Simulation summary

Q: What does r2SCAN meta-GGA give for orthorhombic LuCuGa₂ (Cmcm)?
A: The unit cell volume (Z = 4) is 268.5 Å³ and the volume per atom is 16.78 Å³.

Q: What does PET-OMat-S (machine-learned potential) give for fluorite-type NiSi₂?
A: The cell volume (12 atoms) is 160.0 Å³.

Q: What does r2SCAN meta-GGA give for cubic Li₂PtGe (F-43m)?
A: The cell volume V is 215.8 Å³, the number of formula units Z is 4 and the volume per atom is 13.49 Å³.

Task: estimate the DFT-LDA result for tetragonal Y₂BiO₂ (I4/mmm).
Answer: volume of the conventional unit cell 190.0 Å³, number of atoms in the cell 10 and volume per atom 19.00 Å³

Task: estimate the PET-OMat-S (machine-learned potential) result for cubic Ti₂MnFe (Fm-3m).
Answer: volume of the conventional unit cell (16 atoms) 208.8 Å³

Q: What does rev-vdW-DF2 give for orthorhombic GaOF (Pmmn)?
A: The unit-cell volume is 67.32 Å³ and the number of atoms in the cell is 6.

Q: What does HSE06 hybrid DFT give for tetragonal LaZn₂P₂ (I4/mmm)?
A: The cell volume (10 atoms) is 188.5 Å³.

Q: What does r2SCAN meta-GGA give for monoclinic AlVO₄ (C2/m)?
A: The volume of the unit cell (Z = 4) is 375.8 Å³.

Task: estimate the HSE06 hybrid DFT result for Ge3Sb4O12 (I-43d).
Answer: unit cell volume 1205 Å³ and number of atoms in the cell 76

Q: What does DFT (PBE) give for orthorhombic Sc₂PbSnO₆ (Pmn2₁)?
A: The volume of the conventional unit cell (20 atoms) is 258.6 Å³ and the volume per atom is 12.93 Å³.

Task: estimate the DFT (PBEsol) result for orthorhombic LaYAl₂O₆ (Imm2).
Answer: volume of the conventional unit cell (Z = 2) 209.4 Å³

Q: What does r²SCAN+rVV10 give for SnI2 (Pnma)?
A: The unit-cell volume (12 atoms) is 463.7 Å³.

Q: What does r2SCAN meta-GGA give for orthorhombic GeSiO₄ (Cmmm)?
A: The cell volume (12 atoms) is 102.3 Å³.

Q: What does HSE06 hybrid DFT give for tetragonal LiBSe₂ (I-42d)?
A: The cell volume (16 atoms) is 281.4 Å³ and the volume per atom is 17.59 Å³.

Q: What does DFT (PBEsol) give for monoclinic Zn₂Si₂As₃P (C2)?
A: The unit cell volume is 331.0 Å³, the number of formula units Z is 2 and the volume per atom is 20.69 Å³.

Q: What does r2SCAN meta-GGA give for orthorhombic Sc₂Zn₃Ge₃ (Pmmm)?
A: The unit-cell volume is 133.4 Å³, the number of atoms in the cell is 8 and the volume per atom is 16.67 Å³.

Q: What does r2SCAN meta-GGA give for monoclinic Ir₃O₆(O₂) (P2₁/c)?
A: The unit cell volume (22 atoms) is 239.1 Å³.

Task: estimate the DFT (PBEsol) result for trigonal RbNaPb₂Sb₂ (P3m1).
Answer: cell volume 214.0 Å³ and number of formula units Z 1

Q: What does r2SCAN meta-GGA give for hexagonal TiZnGe (P-6m2)?
A: The unit cell volume is 45.50 Å³, the number of atoms in the cell is 3 and the volume per atom is 15.17 Å³.

Q: What does r²SCAN+D3(BJ)-ATM give for hexagonal Nb₂SeS (P-6m2)?
A: The cell volume is 66.14 Å³ and the number of formula units Z is 1.

Q: What does SevenNet-l3i5 (machine-learned potential) give for monoclinic ZnSnN₂ (P2₁/c)?
A: The conventional cell volume (16 atoms) is 233.7 Å³.

Q: What does rev-vdW-DF2 give for monoclinic SnZnO₂ (P2₁/m)?
A: The conventional cell volume (8 atoms) is 123.3 Å³.

Q: What does r²SCAN+rVV10 give for tetragonal LaInTe (P4/nmm)?
A: The volume of the unit cell is 184.0 Å³ and the number of formula units Z is 2.

Task: estimate the DFT (PBEsol) result for Ti2W2Co2NiPt (Cmmm).
Answer: volume of the conventional unit cell 211.8 Å³, number of atoms in the cell 16 and volume per atom 13.24 Å³

Task: estimate the SevenNet-l3i5 (machine-learned potential) result for polar orthorhombic ZrO₂.
Answer: cell volume V 141.7 Å³ and number of atoms in the cell 12

Q: What does DFT (PBEsol) give for D03 Fe₃Al?
A: The cell volume (16 atoms) is 181.5 Å³.

Task: estimate the PET-MAD-S 1.6 (machine-learned potential) result for rock-salt CdTe (Fm-3m).
Answer: cell volume V (8 atoms) 225.8 Å³

Task: estimate the r2SCAN meta-GGA result for hexagonal Mg₃Ga₂Al₃ (P6₃/mmc).
Answer: volume of the unit cell (Z = 2) 308.5 Å³ and volume per atom 19.28 Å³

Task: estimate the PBE+U result for orthorhombic CrCl₂ (Pnnm).
Answer: cell volume V 158.0 Å³ and number of formula units Z 2

Q: What does Stillinger-Weber (force field) give for monoclinic Cd₅ZnS₄Te₂ (Cm)?
A: The unit cell volume (24 atoms) is 643.5 Å³.

Task: estimate the r2SCAN meta-GGA result for monoclinic Zr₇Ni₈AlAs₈ (Pm).
Answer: cell volume 367.0 Å³ and number of atoms in the cell 24

Task: estimate the DFT (PBEsol) result for double perovskite Ca₂CoTeO₆.
Answer: unit cell volume (Z = 2) 232.2 Å³